Calculated properties

- Y-Cu-Al compound Y6CuAl5 [Cmmm]: r²SCAN permittivity at 633 nm (ε1) 0.49, permittivity at 633 nm (ε2) 28
- scandium magnesium carbide (Sc3MgC) [Pm-3m]: r²SCAN permittivity at 633 nm (ε1) 9.4, permittivity at 633 nm (ε2) 20
- palladium copper antimonide (Pd8CuSb2) [Immm]: r²SCAN permittivity at 633 nm (ε1) -6.8, permittivity at 633 nm (ε2) 19
- Y2AlSnC [P4/mmm]: r²SCAN permittivity at 633 nm (ε1) 1.9, permittivity at 633 nm (ε2) 20